Simulation summary

Sn2Ge2STe3 (#160)
functional: SevenNet-0 (machine-learned potential)
frequency of the lowest Γ-point optical mode (negative values denote imaginary frequencies): 30.05 1/cm

Ag2ZnSiSe4 (I-4), Ag vacancy, site 2c at 0 0.5 0.25
functional: DD-RSH-CAM
(0/-1) level relative to the valence band maximum: 0.09 eV
(0/-1) level's depth below the conduction band minimum: 2.37 eV

BiGaSe3 (#11)
functional: r2SCAN+rVV10 shifted to the HSE06 gap
theoretical absorption edge offset above Eg: 0.77 eV
photon energy hν at the 10 per micron onset of direct absorption: 2.37 eV
linear absorption coefficient (direct transitions, 589 nm): 5.7 per μm
photovoltaic efficiency limit of a 0.5 μm film from direct optical transitions: 13.7 %

Cu2SiTe2Se (#36)
functional: Boltzmann equation in r2SCAN
r2SCAN BTE coherent share of κ_lat at 300 K: 1.92 %
highest-to-lowest directional ratio of lattice thermal conductivity κl at 300 K obtained by solving the BTE with r2SCAN force constants: 1.07
lattice thermal conductivity along the least conductive direction at 300 K (BTE, r2SCAN): 4.82 W/(m·K)
mean fractional phonon linewidth at T = 300 K from r²SCAN Boltzmann transport calculations: 1.48 %
κl,avg (300 K, phonon BTE, r2SCAN): 4.97 W/(m·K)

MgMnO3 (#148)
functional: DFT-r2SCAN
density ρ: 4.39 g/cc
E_hull (compound itself excluded from the hull): -6 meV per atom
E_coh: 5.15 eV atom⁻¹

LuBiO2 (#166)
functional: DFT-PBEsol
formation enthalpy: -2.45 eV atom⁻¹

CuAlS2 (#156)
functional: DFT-r2SCAN
frequency of the lowest Γ-point optical mode (negative values denote imaginary frequencies): 90.85 1/cm

SrPdIn2 (#63)
functional: DFT-r2SCAN
shear modulus G: 26.2 GPa
Young modulus: 67.4 GPa
Poisson's ratio: 0.28
density ρ: 7.12 g/cc
hydrostatic bulk modulus: 48.4 GPa
universal anisotropy factor AU: 0.86

AgCuAl2O4 (#166)
functional: r2SCAN+rVV10
density ρ: 5.79 g/cc
E_hull (compound itself excluded from the hull): 32 meV per atom
E_coh: 5.55 eV atom⁻¹

ordered ZnSe0.75S0.25 (#215)
functional: DFT-r2SCAN
atomic volume: 21.9 A^3/atom

Ga2Te3 (#9)
functional: DFT-HSE06
theoretical VBM–CBM gap: 1.35 eV
observed: Ga2Te3 (sphalerite type, F-43m): band gap 1.1 eV

K4TlY3O8 (#166)
functional: DFT-r2SCAN
EFG Vzz (Tl): 10.5 ×10²¹ V/m²
EFG asymmetry parameter η at the Tl site: 0.00
EFG Vzz (Y): 7.44 ×10²¹ V/m²
EFG asymmetry parameter η at the Y site: 0.31

ScNiRhGa (F-43m)
functional: DFT-r2SCAN
density of states at the Fermi energy: 0.63 per eV per atom

Ta3MoN2 (#156)
functional: AM05
density of states N(E) averaged over approximately EF ± 0.2 eV: 0.496 states/eV per atom

AgMnO3 (Im-3)
functional: r2SCAN+U
shear modulus G: 80.3 GPa
Young modulus: 211 GPa
Poisson's ratio: 0.32
density ρ: 6.76 g/cc
hydrostatic bulk modulus: 192 GPa
universal anisotropy factor AU: 0.05

BaCa(BO3)F (#8)
functional: DFT-r2SCAN
refractive index with the optical electric field at polar angle 8° from the z-axis and azimuthal angle 0° from the x-axis: 1.645
refractive index with the optical electric field at polar angle 82° from the z-axis and azimuthal angle 180° from the x-axis: 1.686
index of refraction for b-polarized light: 1.694

HoZnIn (#194)
functional: DFT-r2SCAN
ħω_p (intraband, unscreened): 4.13 eV
smallest eigenvalue of the unscreened plasma frequency tensor: 3.29 eV
lowest plasmon energy: 12.95 eV
LSPR quality factor −ε′/ε″ (λ = 633 nm): 0.17
solar absorptivity of the opaque material: 45 %
visible light transmittance of a 10 nm film: 37 %

Rh2O3(II)-type In2O3, In-site vacancy
functional: DFT-HSE06
(-1/-3) level relative to the valence band maximum: 2.06 eV
(-1/-3) level's depth below the conduction band minimum: 0.41 eV

Ce4CO3 (#166)
functional: DFT-r2SCAN
⟨V_Bader⟩(Ce): 19.3 Å³
⟨V_Bader⟩(C): 16.0 Å³
⟨V_Bader⟩(O): 12.5 Å³

Cu2SnS3 (#36), evaluated at temperature T = 300 K
functional: DFT-r2SCAN
median mean free path of heat-carrying phonons: 150 nm
median group speed of heat-conducting phonon modes: 2.2 km s⁻¹
thermal-conductivity-weighted median phonon lifetime: 60 ps

Mg4La4Al3CdIn4 (P-43m)
functional: DFT-PBEsol
formation enthalpy: -0.31 eV atom⁻¹

K2Np3O8(SeO3)2 (P-1)
functional: DFT-HSE06
size of the largest magnetic moment inside any neptunium atomic sphere: 0.83 μ_B

K4MgCrMo2O12 (#147)
functional: DFT-HSE06
theoretical smallest direct band-gap energy Eg,dir: 3.84 eV

Cu3VSe4 (#215), native Cu interstitial, in the growth limit that most favours this defect
functional: r2SCAN with HSE06 band edges
defect formation energy of the +1 charge state for EF at the valence band edge: -0.01 eV
defect formation energy of the 0 charge state for EF at the valence band edge: 1.08 eV
defect formation energy of the -1 charge state for EF at the valence band edge: 2.45 eV

amorphous Zn79In13Mg8 oxide
functional: r2SCAN+rVV10
remark: a learned potential made the glass
harmonic lattice specific heat CV at 100 K: 0.225 J/(g K)
harmonic lattice specific heat CV at 150 K: 0.322 J/(g K)
harmonic lattice specific heat CV at 200 K: 0.395 J/(g K)
harmonic lattice specific heat CV at 250 K: 0.447 J/(g K)
harmonic lattice specific heat CV at 300 K: 0.483 J/(g K)
harmonic lattice specific heat CV at 400 K: 0.528 J/(g K)

Im-3m V(110) on Fm-3m CaF2(111)
functional: r2SCAN+rVV10
minimum atom–atom distance between film and substrate: 2.10 Å
interfacial dipole: 1.79 eV

CsCrV2O7 (#13)
functional: r2SCAN+U
remark: without LO-TO splitting
top zone-centre optical mode: 1035 1/cm

Cs3K3MnBr8 (R-3m)
functional: r2SCAN+U+rVV10
effective mass of electrons: 0.46 m0

La2AgSi (Amm2)
functional: DFT-r2SCAN
reflectance at a wavelength of 450 nm: 49 %
reflectance at a wavelength of 550 nm: 51 %
reflectance at a wavelength of 633 nm: 52 %
reflectance at a wavelength of 650 nm: 52 %

Nb10C7 (C2/m)
functional: PBEsol+DMFT at 600 K with a fixed double counting
spectral weight on magnetic ions normalised to the total at the poorer edge of the DMFT energy gap, assigned 0 if there is no gap or a broad band sets it: 0.00 %

Sr2Zn3In4Al (#115)
functional: DFT-r2SCAN
lightness (L*): 81
CIELAB a* (+ red, − green): 4
yellowness (b*): -1
C* (CIELAB color): 4

Ba3Ni (#63)
functional: r2SCAN+rVV10
EFG Vzz (Ni): -5.03 ×10²¹ V/m²
EFG asymmetry parameter η at the Ni site: 0.41
Ni NQCC (absolute value): 19.7 MHz
highest Ni NQR frequency: 10.1 MHz